DFT results

Compound  Space group  Method  Remark  Result
BaMg3Sn2  C2/m  HSE06+SOC  -  undoped conductivity over relaxation time (300 K) 70 ×10¹⁸ per Ω m s; undoped conductivity over relaxation time (600 K) 73 ×10¹⁸ per Ω m s; undoped conductivity over relaxation time (900 K) 77 ×10¹⁸ per Ω m s
Y3Ag3TiS8  R-3m  r2SCAN+SOC  The undoped crystal's own electrons and holes change the coefficient by 10 μV/K or more up to 10¹⁹ per cm³ at 900 K, and the second set's often at heavier doping and lower temperature too. Those values hang on the gap, and on giving electrons and holes the same relaxation time. r2SCAN usually makes a gap too narrow. HSE06 gives these bands a gap of 1.70 eV  undoped conductivity over relaxation time (a, 600 K) 0.0044 ×10¹⁸ per Ω m s; undoped conductivity over relaxation time (a, 900 K) 0.13 ×10¹⁸ per Ω m s; undoped conductivity over relaxation time (c, 600 K) 0.0047 ×10¹⁸ per Ω m s; undoped conductivity over relaxation time (c, 900 K) 0.14 ×10¹⁸ per Ω m s
ordered Ba0.5Sr0.5AgAs  P-3m1  HSE06+SOC  -  undoped conductivity over relaxation time (300 K) 2.4e-05 ×10¹⁸ per Ω m s; undoped conductivity over relaxation time (600 K) 0.015 ×10¹⁸ per Ω m s; undoped conductivity over relaxation time (900 K) 0.21 ×10¹⁸ per Ω m s
BiTeCl  P63mc  r2SCAN+SOC  The undoped crystal's own electrons and holes change the coefficient by 10 μV/K or more up to 10¹⁸ per cm³ at 600 K and up to 10¹⁹ at 900 K, and the second set's often at heavier doping and lower temperature too. Those values, of which some even have their sign reversed, hang on the gap, and on giving electrons and holes the same relaxation time. r2SCAN usually makes a gap too narrow. HSE06 gives these bands a gap of 0.78 eV  undoped conductivity over relaxation time (300 K) 9.7e-06 ×10¹⁸ per Ω m s; undoped conductivity over relaxation time (600 K) 0.0087 ×10¹⁸ per Ω m s; undoped conductivity over relaxation time (900 K) 0.11 ×10¹⁸ per Ω m s
Ba2NiPtO6  P-3m1  r2SCAN+U+SOC  The undoped crystal's own electrons and holes change the coefficient by 10 μV/K or more up to 10¹⁹ per cm³ at 900 K, and the second set's often at heavier doping and lower temperature too. Those values, of which some even have their sign reversed, hang on the gap, and on giving electrons and holes the same relaxation time. HSE06 gives these bands a gap of 2.47 eV; The holes are so heavy that they may hop rather than move in bands, which the calculation assumes  undoped conductivity over relaxation time (a, 600 K) 0.00010 ×10¹⁸ per Ω m s; undoped conductivity over relaxation time (a, 900 K) 0.0077 ×10¹⁸ per Ω m s; undoped conductivity over relaxation time (c, 600 K) 0.00012 ×10¹⁸ per Ω m s; undoped conductivity over relaxation time (c, 900 K) 0.0095 ×10¹⁸ per Ω m s
Ca4Sb2S  I-42d  r2SCAN+SOC  -  undoped conductivity over relaxation time (900 K) 0.0019 ×10¹⁸ per Ω m s
ordered AuTe0.5S0.5  Cm  r2SCAN+SOC  The undoped crystal's own electrons and holes change the coefficient by 10 μV/K or more up to 10²⁰ per cm³ at 300 K, up to 10²¹ at 600 K and up to 10²¹ at 900 K, and the second set's often at heavier doping and lower temperature too. Those values, of which some even have their sign reversed, hang on the overlap, and on giving electrons and holes the same relaxation time. r2SCAN can close a real gap. HSE06 gives these bands no gap  undoped conductivity over relaxation time (best conducting, 300 K) 33 ×10¹⁸ per Ω m s; undoped conductivity over relaxation time (best conducting, 600 K) 40 ×10¹⁸ per Ω m s; undoped conductivity over relaxation time (best conducting, 900 K) 48 ×10¹⁸ per Ω m s; undoped conductivity over relaxation time (second, 300 K) 30 ×10¹⁸ per Ω m s; undoped conductivity over relaxation time (second, 600 K) 37 ×10¹⁸ per Ω m s; undoped conductivity over relaxation time (second, 900 K) 45 ×10¹⁸ per Ω m s
stannite-type Cu2CdSnSe4  -  r2SCAN+SOC  The undoped crystal's own electrons and holes change the coefficient by 10 μV/K or more up to 10¹⁹ per cm³ at 300 K, up to 10²⁰ at 600 K and up to 10²⁰ at 900 K, and the second set's often at heavier doping and lower temperature too. Those values, of which some even have their sign reversed, hang on the gap, and on giving electrons and holes the same relaxation time. r2SCAN can close a real gap  undoped conductivity over relaxation time (300 K) 0.60 ×10¹⁸ per Ω m s; undoped conductivity over relaxation time (600 K) 1.7 ×10¹⁸ per Ω m s; undoped conductivity over relaxation time (900 K) 3.3 ×10¹⁸ per Ω m s